Simulation summary

Within DFT-PBEsol, SrCo2PAs (space group I4mm) is found to have a total magnetic moment of 0.56 μB per formula unit.